Q: What does PBEsol give for hexagonal BSZr₂ (P6₃/mmc)?
A: The formation enthalpy is -1.30 eV atom⁻¹.

Task: estimate the r2SCAN result for monoclinic NbTa₃W (C2/m).
Answer: Ta 5d partial density of states at the Fermi level per eV per Ta atom 0.89, Nb 4d partial density of states at the Fermi level per eV per Nb atom 1.15 and W 5d partial density of states at the Fermi level per eV per W atom 0.72

Task: estimate the r2SCAN result for trigonal Cu₂F₉K₃Li (P-3m1).
Answer: effective hole mass parallel to the ab plane 9.9 mₑ and hole effective mass along the c axis 30 mₑ

Task: estimate the r2SCAN result for Sc2NiAg (P4/mmm).
Answer: density of states at the Fermi energy 0.74 per eV per atom

Task: estimate the r2SCAN result for trigonal O₁₂Se₂Ta₃Tl (P-3m1).
Answer: E_above_hull 0.0 meV per atom, E_coh 5.80 eV atom⁻¹, ρ 6.71 g/cm3 and formation enthalpy with spin-orbit coupling -2.164 eV atom⁻¹

Task: estimate the r2SCAN result for hexagonal Ge₄Hf₅ (P6₃/mcm).
Answer: minimum Hf–Ge interatomic distance 2.65 angstrom and NN Hf–Hf separation 2.81 angstrom

Q: What does HSE06 give for Cl replacing O (Cl_O) in B-niobium(V) oxide (C2/c) (on the 8f position with (x, y, z) = (0.11, 0.45, 0.97)) (remark: further charges may be stable)?
A: The ZPL energy for hole capture by the 0 charge state is 3.50 eV, the structural relaxation energy after a defect of charge 0 captures a hole is 0.70 eV, the average phonon energy for hole capture in charge state 0 is 86 meV, the lower bound on the Huang–Rhys factor S for hole capture in charge state 0 is 8.2, the classical energy barrier for hole capture by multiphonon emission at charge 0 is 2.77 eV and the PL peak position for radiative hole capture by the 0 charge state is 2.80 eV.

Task: estimate the r2SCAN result for tetragonal Bi₂Cs₄Mg (I4/mcm).
Answer: largest atomic magnetic moment 0.07 μB, spontaneous magnetization 0.02 T and magnitude of the spin polarization at the Fermi level 46 %

Task: estimate the AMSET without the carriers' screening of phonons (r2SCAN's bands fitted to HSE06's, with spin-orbit coupling) result for hexagonal Bi₂Ge₃O₉ (P6₃/m).
Answer: μp at 600 K from AMSET 2 cm²/Vs, peak thermoelectric power factor (PF) for holes calculated with AMSET at 600 K 1.5 μW/(cm K²), AMSET thermopower at 600 K for 10¹⁹ cm⁻³ hole doping 420 uV/K, figure of merit zT at 600 K and optimal hole doping, using an assumed value of κl 0.08, AMSET-calculated p-type mobility at 600 K along the axis with the second-highest mobility 2 cm²/Vs and polar optical phonon scattering rate of holes in the pure crystal at 600 K 609.3 per ps

Q: What does r2SCAN+rVV10 with HSE06 band edges give for Sb replacing Te (Sb_Te) in tetragonal BaPdTe (I4₁md) (Δμ at the growth limit of lowest defect ΔHf) (remark: further charges may be stable)?
A: The defect formation energy of the -1 charge state for EF at the valence band edge is 1.55 eV.

Task: estimate the r2SCAN+rVV10 result for a Co(0001) coating on A-type sesquioxide-structured La₂O₃(0001).
Answer: equilibrium interface separation deq 1.80 angstrom

Q: What does r2SCAN give for monoclinic O₆RuY₂ (P2₁/c)?
A: The per-axis rms displacement of Y atoms from equilibrium at 0 K is 0.039 angstrom, the per-axis rms displacement of Ru atoms from equilibrium at 0 K is 0.033 angstrom and the per-axis rms displacement of O atoms from equilibrium at 0 K is 0.057 angstrom.

Task: estimate the PBEsol result for Na4MgSi2Se6 (C2) (-3% uniaxial strain along [100]).
Answer: strain energy 3.944 meV per atom and uniaxial stress (+ tensile, − compressive) -1.690 GPa

Task: estimate the r2SCAN result for orthorhombic In₆Ir₆Sr (Immm).
Answer: Fermi-level density of states g(EF) in the presence of SOC 0.68 per eV per atom

Q: What does r2SCAN+rVV10 give for monoclinic C₉H₆IN (P2₁/c)?
A: The atomic volume is 11.5 A^3/atom.

Q: What does r2SCAN+rVV10 give for tetragonal cadmium silicon phosphide (P-4m2)?
A: The bulk modulus is 85 GPa.
Measurements on CdSiP2 (chalcopyrite, I-42d) find a bulk modulus of 97 GPa.